Crystal	Symmetry	Theory	Spin magnetisation [T]
calcium iron fluoride (CaFeF6)	P-1, No. 2	r2SCAN with spin–orbit coupling	0.42